| compound | space group | case | method | remark | result |
|---|---|---|---|---|---|
| LaYO₃ | Ibca | evaluated at temperature T = 600 K | r2SCAN | - | lattice thermal conductivity κ_L in the a direction 2.9 W m-1 K-1; b-axis lattice thermal conductivity 3.0 W m-1 K-1; κ_L,c 3.2 W m-1 K-1 |
| Sr₃CaPtO₆ | R3̄c | evaluated at temperature T = 600 K | r2SCAN | - | lattice thermal conductivity κ_L in the a direction 2.5 W m-1 K-1; b-axis lattice thermal conductivity 2.5 W m-1 K-1; κ_L,c 3.5 W m-1 K-1 |
| BaP₁₀ | Cmc2₁ | evaluated at temperature T = 600 K | r2SCAN | - | lattice thermal conductivity κ_L in the a direction 2.3 W m-1 K-1; b-axis lattice thermal conductivity 0.41 W m-1 K-1; κ_L,c 0.94 W m-1 K-1 |
| Ca₂PtO₄ | Pbam | evaluated at temperature T = 600 K | r2SCAN | - | lattice thermal conductivity 7.5 W m-1 K-1; k_L (no isotope scattering) 7.6 W m-1 K-1; lattice thermal conductivity including grain-boundary scattering (100 nm grains) 5.6 W m-1 K-1; lattice contribution to the thermal diffusivity 2.4 mm²/s; heat capacity at constant volume (C_v) 3.09 MJ/(m³ K); anharmonic phonon line width in % of frequency (heat-capacity-weighted average) 2.5 |
| Sr₂ZnReO₆ | I4/m | evaluated at temperature T = 300 K | r2SCAN | - | lattice thermal conductivity κ_L in the a direction 1.9 W m-1 K-1; b-axis lattice thermal conductivity 1.9 W m-1 K-1; κ_L,c 2.1 W m-1 K-1 |
| La3ScS6 | Pnnm | at 600 K | r2SCAN | - | lattice thermal conductivity κ_L in the a direction 0.84 W m-1 K-1; b-axis lattice thermal conductivity 0.84 W m-1 K-1; κ_L,c 1.8 W m-1 K-1 |
| CuPtF₆ | P1̄ | evaluated at temperature T = 600 K | r2SCAN | - | lattice thermal conductivity κ_L in the a direction 1.7 W m-1 K-1; b-axis lattice thermal conductivity 1.7 W m-1 K-1; κ_L,c 1.9 W m-1 K-1 |
| AuInS | P2₁/c | evaluated at temperature T = 600 K | r2SCAN | - | lattice thermal conductivity κ_L in the a direction 4.6 W m-1 K-1; b-axis lattice thermal conductivity 4.1 W m-1 K-1; κ_L,c 2.0 W m-1 K-1 |
| pyrochlore Y₂Mn₂O₇ | - | evaluated at temperature T = 300 K | r2SCAN+U | - | lattice thermal conductivity 6.3 W m-1 K-1; k_L (no isotope scattering) 6.3 W m-1 K-1; lattice thermal conductivity including grain-boundary scattering (100 nm grains) 3.9 W m-1 K-1; lattice contribution to the thermal diffusivity 2.3 mm²/s; heat capacity at constant volume (C_v) 2.79 MJ/(m³ K); anharmonic phonon line width in % of frequency (heat-capacity-weighted average) 2.4 |
| ZnPtO₃ | R3̄ | evaluated at temperature T = 600 K | r2SCAN | - | lattice thermal conductivity 5.5 W m-1 K-1; k_L (no isotope scattering) 5.5 W m-1 K-1; lattice thermal conductivity including grain-boundary scattering (100 nm grains) 4.1 W m-1 K-1; lattice contribution to the thermal diffusivity 1.6 mm²/s; heat capacity at constant volume (C_v) 3.53 MJ/(m³ K); anharmonic phonon line width in % of frequency (heat-capacity-weighted average) 2.3 |
| Gd₆WO₁₂ | R3̄ | evaluated at temperature T = 600 K | r2SCAN | - | lattice thermal conductivity κ_L in the a direction 2.1 W m-1 K-1; b-axis lattice thermal conductivity 2.1 W m-1 K-1; κ_L,c 2.5 W m-1 K-1 |
| Mg2OSe | Pmmn | at 300 K | r2SCAN | - | lattice thermal conductivity κ_L in the a direction 6.5 W m-1 K-1; b-axis lattice thermal conductivity 11 W m-1 K-1; κ_L,c 5.6 W m-1 K-1 |
| MgZrO3 | R3c | at 600 K | r2SCAN | - | lattice thermal conductivity κ_L in the a direction 5.0 W m-1 K-1; b-axis lattice thermal conductivity 5.0 W m-1 K-1; κ_L,c 5.2 W m-1 K-1 |
| BaSeS₃ | Pnma | evaluated at temperature T = 300 K | r2SCAN+rVV10 | - | lattice thermal conductivity κ_L in the a direction 1.1 W m-1 K-1; b-axis lattice thermal conductivity 1.3 W m-1 K-1; κ_L,c 1.2 W m-1 K-1 |
| L10 FePt | P4/mmm | evaluated at temperature T = 600 K | r2SCAN | metallic, and in good metals electrons carry most of the heat; by PBEsol, their part is 190 W/(m K) at 300 K; the lattice part leaves out scattering by electrons, so may be too high | lattice thermal conductivity κ_L in the a direction 4.5 W m-1 K-1; b-axis lattice thermal conductivity 4.5 W m-1 K-1; κ_L,c 2.9 W m-1 K-1 |
| Na₃FeO₃ | P2₁/c | evaluated at temperature T = 300 K | r2SCAN+U | - | lattice thermal conductivity κ_L in the a direction 3.3 W m-1 K-1; b-axis lattice thermal conductivity 2.3 W m-1 K-1; κ_L,c 3.6 W m-1 K-1 |